First-principles data

| Compound | Space group | Functional | Result |
|---|---|---|---|
| W2HfO8 | P2_13 | r2SCAN meta-GGA | unit-cell volume (Z = 4) 771.3 Å³ |
| AgLi3Ru2Sc6 | I4mm | r2SCAN+rVV10 | unit-cell volume (Z = 2) 461.6 Å³ |